Simulation summary

[r2SCAN+rVV10] GeSb2Te4 (space group R3m): vibrational contribution to the entropy at 50 K = 65.1 J/(mol K), vibrational contribution to the entropy at 100 K = 153.3 J/(mol K), vibrational contribution to the entropy at 200 K = 263.9 J/(mol K), vibrational contribution to the entropy at 298 K = 331.8 J/(mol K), vibrational contribution to the entropy at 600 K = 452.9 J/(mol K), vibrational contribution to the entropy at 1000 K = 541.8 J/(mol K) [measured: GeSb2Te4 (layered tetradymite-like, R-3m): standard entropy = 308.25 J/(mol K) (298 K, silver-saturated, extrapolated from 455-505 K, EMF of galvanic cells)]
[PBEsol+DMFT] PtCr2WC (space group P4/mmm): Sommerfeld coefficient γ = 23.680 mJ/(mol K²)
[r2SCAN meta-GGA] Al5Mo (space group P6_322): Cv (T = 50 K) = 12.0 J/(mol K), Cv (T = 100 K) = 56.4 J/(mol K), Cv (T = 200 K) = 111.0 J/(mol K), Cv (T = 298 K) = 130.2 J/(mol K), Cv (T = 600 K) = 144.6 J/(mol K), Cv (T = 1000 K) = 147.6 J/(mol K)
[r2SCAN+rVV10] Hg3ZrSe2Cl6 (space group P21/c): Cv (T = 50 K) = 132 J/(mol K), Cv (T = 100 K) = 214 J/(mol K), Cv (T = 200 K) = 270 J/(mol K), Cv (T = 298 K) = 284 J/(mol K), Cv (T = 600 K) = 295 J/(mol K), Cv (T = 1000 K) = 298 J/(mol K)
[PBEsol+DMFT] TaNiGe (space group Pnma): Sommerfeld coefficient γ = 3.477 mJ/(mol K²)
[r2SCAN meta-GGA] InCoLa3 (space group P1): E_hull = 63 meV atom⁻¹, atomization energy per atom = 4.06 eV/atom, density of states at the Fermi level = 0.81 per eV per atom, γ_band = 9.60 mJ/(mol K²), density ρ = 6.79 g/cc
[r2SCAN meta-GGA] Y3RhSn3 (space group C2/m): E_hull = 13 meV atom⁻¹, atomization energy per atom = 4.82 eV/atom, density of states at the Fermi level = 0.58 per eV per atom, γ_band = 9.59 mJ/(mol K²), density ρ = 6.88 g/cc, ΔEf with SOC = -0.883 eV/atom
[r2SCAN+rVV10] Bi2AuBa4As2 (space group C2/m): E_hull = 103 meV atom⁻¹, atomization energy per atom = 3.70 eV/atom, density of states at the Fermi level = 0.09 per eV per atom, γ_band = 1.89 mJ/(mol K²), density ρ = 6.90 g/cc, ΔEf with SOC = -1.042 eV/atom
[PET-OMAD-S (machine-learned potential)] CaSn3Se4 (space group Pm-3m): direction-averaged CLTE at 300 K = 18.68 ppm/°C, average Grüneisen parameter at 300 K = 1.905, Cp(300 K) = 201.28 J/(mol K), 298.15 K entropy = 360.08 J/(mol K)
[r2SCAN+U] Ni9Ca2O13 (space group C2/m): E_hull = 53 meV atom⁻¹, density of states at the Fermi level = 0.34 per eV per atom, γ_band = 19.2 mJ/(mol K²), density ρ = 5.79 g/cc
[PBEsol+DMFT] Sn2Rh (space group I4/mcm): Sommerfeld coefficient γ = 2.892 mJ/(mol K²)
[r2SCAN meta-GGA] CoMn3V4 (space group Pmmm): E_hull = 45 meV atom⁻¹, atomization energy per atom = 4.30 eV/atom, density of states at the Fermi level = 0.53 per eV per atom, γ_band = 9.92 mJ/(mol K²), density ρ = 7.01 g/cc